Calculated properties

GGA-PBEsol gives Pd5In2Cu (I4/mmm) a volume of 15 Å³/atom. SevenNet-l3i5 (machine-learned potential) gives ordered Ga₀.₂₅In₀.₅Al₀.₂₅N (P4/mmm) a volume of 11 Å³/atom. EAM (force field) predicts that Pd₈Al (I4/mmm) (at p = 1.5 GPa) has a volume of 15 Å³/atom. N12 gives BaPbAl₄Se₄Te₄ (C222) a volume of 30 Å³/atom.